Calculated properties

Calculations on amorphous tantalum barium oxide (Ta0.67Ba0.33O2.005) with r2SCAN+rVV10 (remark: a learned potential made the glass) yield a harmonic heat capacity (100 K) of 0.143 J/(g K), a harmonic heat capacity (150 K) of 0.196 J/(g K), a harmonic heat capacity (200 K) of 0.236 J/(g K), a harmonic heat capacity (250 K) of 0.266 J/(g K), a harmonic heat capacity (300 K) of 0.289 J/(g K) and a harmonic heat capacity (400 K) of 0.319 J/(g K).
With r2SCAN+rVV10, we obtain for amorphous Ti39Y35Zr26 oxide (remark: a learned potential made the glass) a harmonic heat capacity (100 K) of 0.201 J/(g K), a harmonic heat capacity (150 K) of 0.317 J/(g K), a harmonic heat capacity (200 K) of 0.406 J/(g K), a harmonic heat capacity (250 K) of 0.472 J/(g K), a harmonic heat capacity (300 K) of 0.520 J/(g K) and a harmonic heat capacity (400 K) of 0.580 J/(g K).
Calculations on amorphous Ta36Al35Hf29 oxide with r2SCAN+rVV10 (remark: a learned potential made the glass) yield a harmonic heat capacity (100 K) of 0.132 J/(g K), a harmonic heat capacity (150 K) of 0.202 J/(g K), a harmonic heat capacity (200 K) of 0.259 J/(g K), a harmonic heat capacity (250 K) of 0.304 J/(g K), a harmonic heat capacity (300 K) of 0.338 J/(g K) and a harmonic heat capacity (400 K) of 0.383 J/(g K).
With r2SCAN+rVV10, we obtain for amorphous (Ta0.53Nb0.47)2O5 (remark: a learned potential made the glass; the cells have voids) a harmonic heat capacity (100 K) of 0.154 J/(g K), a harmonic heat capacity (150 K) of 0.227 J/(g K), a harmonic heat capacity (200 K) of 0.284 J/(g K), a harmonic heat capacity (250 K) of 0.327 J/(g K), a harmonic heat capacity (300 K) of 0.359 J/(g K) and a harmonic heat capacity (400 K) of 0.402 J/(g K).
Calculations on amorphous titanium niobium silicon oxide (Ti0.43Nb0.29Si0.28O2.145) with r2SCAN+rVV10 (remark: a learned potential made the glass) yield a harmonic heat capacity (500 K) of 0.744 J/(g K) and a harmonic heat capacity (600 K) of 0.778 J/(g K).
With r2SCAN, we obtain for amorphous Fe62Zr20P18 (remark: a learned potential made the glass) a harmonic heat capacity (100 K) of 0.232 J/(g K), a harmonic heat capacity (150 K) of 0.311 J/(g K), a harmonic heat capacity (200 K) of 0.353 J/(g K), a harmonic heat capacity (250 K) of 0.376 J/(g K), a harmonic heat capacity (300 K) of 0.390 J/(g K) and a harmonic heat capacity (400 K) of 0.405 J/(g K).
With r2SCAN+rVV10, we obtain for amorphous Si24S76 (remark: a learned potential made the glass) a harmonic heat capacity (500 K) of 0.744 J/(g K) and a harmonic heat capacity (600 K) of 0.760 J/(g K).
Calculations on amorphous Ni60Nb40 with r2SCAN (remark: a learned potential made the glass) yield a harmonic heat capacity (100 K) of 0.207 J/(g K), a harmonic heat capacity (150 K) of 0.268 J/(g K), a harmonic heat capacity (200 K) of 0.297 J/(g K), a harmonic heat capacity (250 K) of 0.313 J/(g K), a harmonic heat capacity (300 K) of 0.322 J/(g K) and a harmonic heat capacity (400 K) of 0.332 J/(g K).